compound & symmetry & theory & result \\
\hline
tetragonal MgInGaO4 & P4_122 & HSE06 hybrid DFT & conventional cell volume (28 atoms) 314.4 Å³; volume per atom 11.23 Å³ \\
tetragonal BaAuGaSn2 & I4mm & HSE06 hybrid DFT & conventional cell volume (Z = 2) 262.1 Å³ \\
trigonal TlCoTe2 & P-3m1 & r2SCAN+rVV10 & conventional cell volume 100.6 Å³; number of atoms in the cell 4 \\
orthorhombic GeSSe & Pmn2_1 & rVV10 & conventional cell volume (Z = 4) 264.2 Å³; volume per atom 22.02 Å³ \\